Calculated properties

| Compound | Symmetry | Case | Method | Change in distance of the outermost Ru atoms from the slab midplane on relaxation [Å] | Change in distance of the outermost Pt atoms from the slab midplane on relaxation [Å] |
|---|---|---|---|---|---|
| Ru5Pt | P-62m | (10-10) surface, ending in half a plane of RuPt over 2 Ru | r2SCAN | -0.19 | -0.10 |